| crystal | symmetry | system | method | remark | result | observed |
|---|---|---|---|---|---|---|
| Cd2MgSe4Zn | I-4 | Zn antisite on the Mg site (Zn_{Mg}), in the growth environment that most promotes this defect | r²SCAN+rVV10 with HSE06 band edges | - | formation energy E_f of the defect with charge +2 for a Fermi level at the top of the valence band 0.69 eV; formation energy E_f of the defect with charge 0 for a Fermi level at the top of the valence band -0.01 eV | - |
| B19 PtV | Pmma | - | r2SCAN | - | density of states within about 0.2 eV of the Fermi energy 0.965 states/eV per atom; mean Fermi velocity ⟨vF⟩ 3.274 10⁵ m/s | - |
| NaIrS2 | R-3m | - | HSE06 | - | formation energy per atom -0.87 eV per atom | - |
| Hg2K6O | Fm-3m | - | r2SCAN | - | wavelength of the dip in reflectivity 420 nm; minimum reflectance of the dip 8 % | - |
| CuSe2Y | P1 | - | r2SCAN | - | E_hull 80 meV/atom; cohesive energy of the solid 4.62 eV per atom; calculated density 5.35 g/cc | CuSe2Y (trigonal, P-3): density 5.57 g/cm³ (X-ray) |
| Al3Ho(1 0 0) slab | Pm-3m | terminated by 2 Al, with HoAl beneath and, on the other side, HoAl-terminated, with 2 Al beneath | r2SCAN | - | average surface formation energy 1.33 J m-2; directionally averaged mean tensile surface stress f 1.9 N/m | - |
| Mn4Ni15Si | P4/mmm | - | r2SCAN | - | calculated band gap 0.00 eV | - |
| c-In2O3 | - | S at the O position (S_{O}) | r2SCAN | the host may rearrange around S_O(+6); S_O(+6) may not be converged; the host may rearrange around S_O(+4); S_O(+4) may not be converged | (4+/6+) level relative to the valence band maximum -0.13 eV | - |
| AlGa2Te3 | C2/m | T = 600 K | r²SCAN+rVV10 | - | median mean free path (MFP) of heat-conducting phonons 29 nm; median velocity of the phonons responsible for heat conduction 1.6 km s⁻¹; median relaxation time of heat-carrying phonons 17 ps | - |
| BeBr10Sc6 | P-1 | - | r²SCAN+rVV10 | - | E(VB) − E(VB−1) in the spin channel of the valence-band maximum 0.01 eV | - |
| AsKSn | P63mc | T = 600 K | r²SCAN+rVV10 | - | frequency below which phonons contribute 50% of κL 44 1/cm; frequency below which phonons contribute 90% of κL 80 1/cm | - |
| Cl8CsTlZn2 | R-3 | - | r²SCAN+rVV10 | - | conduction-band effective mass 1.40 m_0 | - |
| YH2(111) (Fm-3m) with a LaBi(100) (Fm-3m) overlayer | - | - | r²SCAN+rVV10 | - | work of separation (WoS) 1.04 J m-2; shortest distance across the interface 2.47 Å; work function of LaBi minus that of YH2 0.858 eV | - |
| C15H14O2S | P-1 | - | r²SCAN+rVV10 shifted to the HSE06 gap | - | calculated blueshift of the absorption onset from the bandgap 0.03 eV; E_onset (direct absorption, α = 10/μm) 3.02 eV; direct optical absorption coefficient α at λ = 589 nm 0.00 per μm; ideal solar cell efficiency for a 0.5 μm thick absorber with direct absorption only 7.4 % | - |
| AgPdY | Cmcm | - | r2SCAN | - | imaginary part of the interband dielectric function at 0.5 eV 93; imaginary part of the interband dielectric function at 0.75 eV 59; imaginary part of the interband dielectric function at 1 eV 31; imaginary part of the interband dielectric function at 1.25 eV 20; imaginary part of the interband dielectric function at 1.5 eV 15; imaginary part of the interband dielectric function at 2 eV 9.0 | - |
| Tl2AgICl6 | C2/m | - | r²SCAN+rVV10 | - | ⟨V_Bader⟩(Tl) 36.7 Å^3; ⟨V_Bader⟩(Ag) 17.7 Å^3; ⟨V_Bader⟩(I) 27.5 Å^3; ⟨V_Bader⟩(Cl) 31.3 Å^3 | - |
| H6Li2O6Sn | P21/c | electrons | HSE06+SOC | - | maximum PF/τ at 300 K 2.9 ×10¹⁰ W/(m K² s); maximum PF/τ at 600 K 8.0 ×10¹⁰ W/(m K² s); maximum PF/τ at 900 K 15 ×10¹⁰ W/(m K² s) | - |
| In4S4SeTe | C2/m | - | r2SCAN | - | density of states within about 0.2 eV of the Fermi energy 0.392 states/eV per atom | - |
| YPt6In | P4/mmm | - | r2SCAN | - | electronic density of states N(EF) with SO coupling 0.76 per eV per atom | - |
| BaInLa2N | P4/mmm | - | PBEsol | - | density of states within about 0.2 eV of the Fermi energy 0.766 states/eV per atom; VRH shear modulus G 32.58 GPa; Young's modulus E in the Hill approximation 82.05 GPa; elastic constant C11 113.4 GPa; elastic constant C12 45.39 GPa; elastic constant C13 23.46 GPa | - |
| AlCHf3N | P-3m1 | - | r2SCAN | - | N_5d(EF) of Hf in states/(eV·Hf atom) 0.53; N_3p(EF) of Al in states/(eV·Al atom) 0.14; N_2p(EF) of C in states/(eV·C atom) 0.047; N_2p(EF) of N in states/(eV·N atom) 0.090 | - |
| NiV4S8 | C2/m | - | time-dependent r²SCAN | - | energy of the dominant peak in the electron energy-loss spectrum from time-dependent DFT 22.7 eV | - |
| GaAl3P2Bi2 | R3m | - | N12 | - | compression modulus 56 GPa | - |
| MgO12V5 | P1 | - | HSE06 | - | electronic contribution to the dielectric constant 4.29; index of refraction 2.07; Δn 0.168; optical reflectivity at photon energies below Eg 0.122; electronic polarisability 30.1 Å³ per formula unit | - |